Values from experiment

NpSn3 (antiferromagnetically ordered state) was studied experimentally, and its Sommerfeld coefficient equals 88 mJ/(mol K²).
As measured, NbC0.828 (pressed powder) is found to have a Sommerfeld coefficient of 2.16 mJ/(mol K²).
CeCu2Si2 (normal state, low-temperature data extrapolated to 0 K) was studied experimentally, and its Sommerfeld coefficient equals 1050 mJ/(mol K²).
As measured, UBe13 (normal state, from C/T vs T^2 fit above 10 K; not the much larger low-temperature value) is found to have a Sommerfeld coefficient of 185 mJ/(mol K²).
As measured, Ta0.20W0.80 (Im-3m, A2 (bcc)) is found to have a Sommerfeld coefficient of 0.88 mJ/(mol K²).
MnSi (P213, polycrystal, B20, magnetically ordered state, zero field) was studied experimentally, and its Sommerfeld coefficient equals 36.8 mJ/(mol K²).
PbMo6S8 (Chevrel phase) was studied experimentally, and its Sommerfeld coefficient equals 105 mJ/(mol K²).
As measured, TiNi2Sn (Fm-3m, Heusler) is found to have a Sommerfeld coefficient of 6.88 mJ/(mol K²).
CeAl3 (approximate, low-temperature heavy-fermion value) was studied experimentally, and its Sommerfeld coefficient equals 1500 mJ/(mol K²).
As measured, LaPt2 is found to have a Sommerfeld coefficient of 1.17 mJ/(mol K²).
CeAl3 (heavy fermion, low-temperature limit) was studied experimentally, and its Sommerfeld coefficient equals 1600 mJ/(mol K²).
As measured, As (rhombohedral) is found to have a Sommerfeld coefficient of 0.192 mJ/(mol K²).